Computed values

| Compound | Case | Theory | Surface EA [eV] |
|---|---|---|---|
| 2-MnP4 (010) | terminated by P over P and Mn, from the bulk band edges | HSE06 hybrid DFT | 4.66 |